Simulation summary

[revTPSS] BeCaO2 (#122), biaxial ε∥ = +1%, (001) plane: absorption edge at α = 10 μm⁻¹ = 5.686 eV, R at 589 nm = 10.49 %, RI at 589 nm = 1.958, absorption index k at 589 nm = 0.000, RI at 193 nm = 2.546, absorption index k at 193 nm = 0.681
[TASK] CaH4SeO6 (#15), S_O (next to 2 H and 1 Se), 1/12 substitution: absorption edge at α = 10 μm⁻¹ = 5.960 eV, R at 589 nm = 6.098 %, RI at 589 nm = 1.656, absorption index k at 589 nm = 0.000, RI at 193 nm = 2.111, absorption index k at 193 nm = 0.340
[r²SCAN] K2SnSeTe (P21/m) (remark: doubtful): absorption edge at α = 10 μm⁻¹ = 1.675 eV, R at 589 nm = 18.12 %
[r²SCAN] Pb2FeH6 (#225): absorption edge at α = 10 μm⁻¹ = 2.671 eV, R at 589 nm = 29.85 %, RI at 589 nm = 3.398, absorption index k at 589 nm = 0.182, RI at 193 nm = 1.457, absorption index k at 193 nm = 2.982